Calculated properties

Formula & Space group & Functional & Remark & Magnetic moment [μB/formula unit] \\
\hline
tetragonal Zn2Co2N & P4/mmm & DFT (PBEsol) & other calculations of this phase find no net moment & 1.18 \\
rhombohedral MnZrO3 & R-3 & r2SCAN+rVV10 & - & 0.00 \\
cubic Sc2Mg2O & Fd-3m & r2SCAN+rVV10 & - & 0.00 \\
Sm5In2Te2 & Cmce & r2SCAN+rVV10 & 4f moments left out & 3.0 \\
orthorhombic Cs2NaCdAs2 & Ibam & r2SCAN+rVV10 & - & 0.77 \\
TiMoHfO9 & P4mm & DFT (PBEsol) & another spin order may be lower & 4.00 \\
tetragonal Ti2Co2Pd2GaAl & P-4m2 & DFT (PBEsol) & another spin order may be lower & 1.01 \\
rhombohedral La4PdCu2Si3HCl & R3m & DFT (PBEsol) & - & 0.00 \\